Computed values

Formula, Symmetry, Functional, Energy per atom referenced to the Fddd structure [meV/atom]
cubic titanium disilicide, "Fm-3m, #225", PET-OMAD-S (machine-learned potential), 677.8